{"compound": "Cu2SiTe3", "space_group": "No. 9", "method": "HSE", "unit cell volume (Z = 8) [Å³]": 1262, "volume per atom [Å³]": 26.29}